DFT results

When K3Ac2ScS6 in C2/m is calculated with r2SCAN+rVV10, the K 3p orbital occupancy per atom is 6.0, the centroid of the occupied K 3p PDOS (E_VBM = 0) is -12.58 eV, the Sc 3d orbital occupancy per atom is 1.5, the Ac 6d orbital occupancy per atom is 1.8, the Ac 5f orbital occupancy per atom is 0.5 and the centroid of the occupied Ac 5f PDOS (E_VBM = 0) is -1.91 eV.